* hexagonal Ga6Ti (P6_3/mmc): DFT (r2SCAN) formation energy relative to the convex hull 0.0 meV/atom, cohesive energy Ec 3.33 eV per atom, Fermi-level density of states 0.38 per eV per atom, unrenormalised electronic heat capacity coefficient 6.30 mJ/(mol K²), mass per unit volume 6.52 g/cc